Calculated properties

Crystal, Symmetry, System, Method, Remark, Result
NaBaP, #189, p-type carriers, r2SCAN with spin–orbit coupling, -, Seebeck coefficient at 300 K (doping 1e+18 per cm³) 411 μV/K; Seebeck coefficient at 300 K (doping 1e+19 per cm³) 221 μV/K; Seebeck coefficient at 300 K (doping 1e+20 per cm³) 77 μV/K; Seebeck coefficient at 300 K (doping 1e+21 per cm³) 51 μV/K
ZnGaON, #29, conduction electrons, r2SCAN with spin–orbit coupling, -, Seebeck coefficient at 300 K (doping 1e+18 per cm³) -283 μV/K; Seebeck coefficient at 300 K (doping 1e+19 per cm³) -113 μV/K; Seebeck coefficient at 300 K (doping 1e+20 per cm³) -30 μV/K
AgCuCdSiSe₄, #82, conduction electrons, HSE06 with spin–orbit coupling, -, Seebeck coefficient at 300 K (doping 1e+18 per cm³) -242 μV/K; Seebeck coefficient at 300 K (doping 1e+19 per cm³) -88 μV/K; Seebeck coefficient at 300 K (doping 1e+20 per cm³) -24 μV/K
pyrochlore AgSbO₃, -, p-type carriers, r2SCAN with spin–orbit coupling, "The undoped crystal's own electrons and holes change the coefficient by 10 μV/K or more up to 10¹⁸ per cm³ at 600 K and up to 10¹⁹ at 900 K, and the second set's often at heavier doping and lower temperature too. Those values, of which some even have their sign reversed, hang on the gap, and on giving electrons and holes the same relaxation time. r2SCAN usually makes a gap too narrow. HSE06 gives these bands a gap of 2.00 eV; The holes are so heavy that they may hop rather than move in bands, which the calculation assumes", Seebeck coefficient at 300 K (doping 1e+18 per cm³) 743 μV/K; Seebeck coefficient at 300 K (doping 1e+19 per cm³) 545 μV/K; Seebeck coefficient at 300 K (doping 1e+20 per cm³) 353 μV/K; Seebeck coefficient at 300 K (doping 1e+21 per cm³) 196 μV/K
YWB₄, #55, conduction electrons, HSE06 with spin–orbit coupling, -, Seebeck coefficient at 300 K (doping 1e+18 per cm³) -572 μV/K; Seebeck coefficient at 300 K (doping 1e+19 per cm³) -376 μV/K; Seebeck coefficient at 300 K (doping 1e+20 per cm³) -193 μV/K; Seebeck coefficient at 300 K (doping 1e+21 per cm³) -54 μV/K
Li2B4O7, I41cd, electrons, HSE06 with spin–orbit coupling, -, Seebeck coefficient at 300 K (doping 1e+18 per cm³) -443 μV/K; Seebeck coefficient at 300 K (doping 1e+19 per cm³) -250 μV/K; Seebeck coefficient at 300 K (doping 1e+20 per cm³) -90 μV/K; Seebeck coefficient at 300 K (doping 1e+21 per cm³) -23 μV/K
LaOS, #64, p-type carriers, HSE06 with spin–orbit coupling, -, Seebeck coefficient at 300 K (doping 1e+18 per cm³) 553 μV/K; Seebeck coefficient at 300 K (doping 1e+19 per cm³) 354 μV/K; Seebeck coefficient at 300 K (doping 1e+20 per cm³) 159 μV/K; Seebeck coefficient at 300 K (doping 1e+21 per cm³) 24 μV/K
RbSr2Nb3O10, P4/mmm, holes, HSE06 with spin–orbit coupling, -, Seebeck coefficient at 300 K (doping 1e+18 per cm³) 758 μV/K; Seebeck coefficient at 300 K (doping 1e+19 per cm³) 560 μV/K; Seebeck coefficient at 300 K (doping 1e+20 per cm³) 362 μV/K; Seebeck coefficient at 300 K (doping 1e+21 per cm³) 165 μV/K
MgZnS₂, #160, conduction electrons, r2SCAN with spin–orbit coupling, -, Seebeck coefficient at 300 K (doping 1e+18 per cm³) -304 μV/K; Seebeck coefficient at 300 K (doping 1e+19 per cm³) -129 μV/K; Seebeck coefficient at 300 K (doping 1e+20 per cm³) -34 μV/K
Rb2PbCr2O8, R-3m, electrons, r2SCAN with spin–orbit coupling, -, Seebeck coefficient at 300 K (doping 1e+18 per cm³) -608 μV/K; Seebeck coefficient at 300 K (doping 1e+19 per cm³) -410 μV/K; Seebeck coefficient at 300 K (doping 1e+20 per cm³) -213 μV/K; Seebeck coefficient at 300 K (doping 1e+21 per cm³) -46 μV/K
RbCu₂Br₃, #63, conduction electrons, r2SCAN with spin–orbit coupling, -, Seebeck coefficient at 300 K (doping 1e+18 per cm³) -351 μV/K; Seebeck coefficient at 300 K (doping 1e+19 per cm³) -166 μV/K; Seebeck coefficient at 300 K (doping 1e+20 per cm³) -47 μV/K
BiMg₂InO₆, #146, p-type carriers, HSE06 with spin–orbit coupling, -, Seebeck coefficient at 300 K (doping 1e+18 per cm³) 764 μV/K; Seebeck coefficient at 300 K (doping 1e+19 per cm³) 566 μV/K; Seebeck coefficient at 300 K (doping 1e+20 per cm³) 369 μV/K; Seebeck coefficient at 300 K (doping 1e+21 per cm³) 180 μV/K
Na₃PaF₈, #139, conduction electrons, HSE06 with spin–orbit coupling, "The electrons are so heavy that they may hop rather than move in bands, which the calculation assumes", Seebeck coefficient at 300 K (doping 1e+18 per cm³) -838 μV/K; Seebeck coefficient at 300 K (doping 1e+19 per cm³) -640 μV/K; Seebeck coefficient at 300 K (doping 1e+20 per cm³) -441 μV/K; Seebeck coefficient at 300 K (doping 1e+21 per cm³) -240 μV/K
Zn(N₃)₂, #5, p-type carriers, r2SCAN with spin–orbit coupling, -, Seebeck coefficient at 300 K (doping 1e+18 per cm³) 595 μV/K; Seebeck coefficient at 300 K (doping 1e+19 per cm³) 398 μV/K; Seebeck coefficient at 300 K (doping 1e+20 per cm³) 211 μV/K; Seebeck coefficient at 300 K (doping 1e+21 per cm³) 90 μV/K
PtSe₂, #166, conduction electrons, r2SCAN with spin–orbit coupling, "The undoped crystal's own electrons and holes change the coefficient by 10 μV/K or more up to 10¹⁸ per cm³ at 300 K, up to 10²⁰ at 600 K and up to 10²⁰ at 900 K, and the second set's often at heavier doping and lower temperature too. Those values hang on the gap, and on giving electrons and holes the same relaxation time. r2SCAN usually makes a gap too narrow. HSE06 gives these bands a gap of 0.46 eV", Seebeck coefficient at 300 K (doping 1e+18 per cm³) -363 μV/K; Seebeck coefficient at 300 K (doping 1e+19 per cm³) -373 μV/K; Seebeck coefficient at 300 K (doping 1e+20 per cm³) -193 μV/K; Seebeck coefficient at 300 K (doping 1e+21 per cm³) -63 μV/K
In₂S₅, #9, conduction electrons, HSE06 with spin–orbit coupling, -, Seebeck coefficient at 300 K (doping 1e+18 per cm³) -353 μV/K; Seebeck coefficient at 300 K (doping 1e+19 per cm³) -168 μV/K; Seebeck coefficient at 300 K (doping 1e+20 per cm³) -49 μV/K
CsSnSe3, P-1, electrons, HSE06 with spin–orbit coupling, -, Seebeck coefficient at 300 K (doping 1e+18 per cm³) -458 μV/K; Seebeck coefficient at 300 K (doping 1e+19 per cm³) -264 μV/K; Seebeck coefficient at 300 K (doping 1e+20 per cm³) -105 μV/K; Seebeck coefficient at 300 K (doping 1e+21 per cm³) -33 μV/K
In₇GeIrO₈, #216, conduction electrons, r2SCAN with spin–orbit coupling, "The undoped crystal's own electrons and holes change the coefficient by 10 μV/K or more up to 10¹⁸ per cm³ at 900 K, and the second set's often at heavier doping and lower temperature too. Those values hang on the gap, and on giving electrons and holes the same relaxation time. r2SCAN usually makes a gap too narrow. HSE06 gives these bands a gap of 1.29 eV", Seebeck coefficient at 300 K (doping 1e+18 per cm³) -233 μV/K; Seebeck coefficient at 300 K (doping 1e+19 per cm³) -83 μV/K; Seebeck coefficient at 300 K (doping 1e+20 per cm³) -26 μV/K
Ba3Sc2S6, I4/mmm, electrons, r2SCAN with spin–orbit coupling, -, Seebeck coefficient at 300 K (doping 1e+18 per cm³) -522 μV/K; Seebeck coefficient at 300 K (doping 1e+19 per cm³) -324 μV/K; Seebeck coefficient at 300 K (doping 1e+20 per cm³) -129 μV/K; Seebeck coefficient at 300 K (doping 1e+21 per cm³) -25 μV/K
LiYSe₂, #166, conduction electrons, HSE06 with spin–orbit coupling, -, Seebeck coefficient at 300 K (doping 1e+18 per cm³) -507 μV/K; Seebeck coefficient at 300 K (doping 1e+19 per cm³) -311 μV/K; Seebeck coefficient at 300 K (doping 1e+20 per cm³) -134 μV/K; Seebeck coefficient at 300 K (doping 1e+21 per cm³) -35 μV/K
TiSnGeO₆, #163, p-type carriers, HSE06 with spin–orbit coupling, -, Seebeck coefficient at 300 K (doping 1e+18 per cm³) 682 μV/K; Seebeck coefficient at 300 K (doping 1e+19 per cm³) 484 μV/K; Seebeck coefficient at 300 K (doping 1e+20 per cm³) 285 μV/K
cubic spinel CdIn₂O₄, -, p-type carriers, r2SCAN with spin–orbit coupling, "The undoped crystal's own electrons and holes change the coefficient by 10 μV/K or more up to 10¹⁸ per cm³ at 900 K, and the second set's often at heavier doping and lower temperature too. Those values hang on the gap, and on giving electrons and holes the same relaxation time. r2SCAN usually makes a gap too narrow. HSE06 gives these bands a gap of 2.53 eV; The holes are so heavy that they may hop rather than move in bands, which the calculation assumes", Seebeck coefficient at 300 K (doping 1e+18 per cm³) 848 μV/K; Seebeck coefficient at 300 K (doping 1e+19 per cm³) 650 μV/K; Seebeck coefficient at 300 K (doping 1e+20 per cm³) 452 μV/K; Seebeck coefficient at 300 K (doping 1e+21 per cm³) 251 μV/K
Na3As-type Rb₃Sb, -, conduction electrons, r2SCAN with spin–orbit coupling, "The undoped crystal's own electrons and holes change the coefficient by 10 μV/K or more up to 10¹⁸ per cm³ at 600 K and up to 10¹⁹ at 900 K, and the second set's often at heavier doping and lower temperature too. Those values hang on the gap, and on giving electrons and holes the same relaxation time. r2SCAN usually makes a gap too narrow. HSE06 gives these bands a gap of 0.59 eV", Seebeck coefficient at 300 K (doping 1e+18 per cm³) -265 μV/K; Seebeck coefficient at 300 K (doping 1e+19 per cm³) -103 μV/K; Seebeck coefficient at 300 K (doping 1e+20 per cm³) -31 μV/K
ScNbIr₂Sb₂, #31, p-type carriers, HSE06 with spin–orbit coupling, -, Seebeck coefficient at 300 K (doping 1e+18 per cm³) 494 μV/K; Seebeck coefficient at 300 K (doping 1e+19 per cm³) 299 μV/K; Seebeck coefficient at 300 K (doping 1e+20 per cm³) 120 μV/K; Seebeck coefficient at 300 K (doping 1e+21 per cm³) 22 μV/K